{"compound": "TaNi12CuZn2", "space_group": "I4/mmm", "system": "(111) slab", "method": "RPBE", "adsorption energy of N by RPBE [eV]": -0.39}
{"compound": "PrSnGe", "space_group": "Cmcm", "system": "(111) slab", "method": "RPBE", "adsorption energy of N by RPBE [eV]": 0.18}
{"compound": "AgGeSiP3", "space_group": "Cm", "system": "(001) slab", "method": "RPBE", "adsorption energy of N by RPBE [eV]": 0.88}